First-principles data

When MoNi$_3$ (#59) ((001)-plane biaxial strain: +0.8%) is calculated with DFT (r2SCAN), the longest center-to-vertex distance in the Mo coordination polyhedron is 2.584 Å and the lattice strain perpendicular to the (001) planes is -0.653 %.
We ran DFT (r2SCAN) on ZrMo2O8 (C2/c) (-1% uniaxial strain along [100]) and found that its longest center-to-vertex distance in the Mo coordination polyhedron is 2.041 Å and its ⟨ε$_⊥$⟩ is 0.520 %.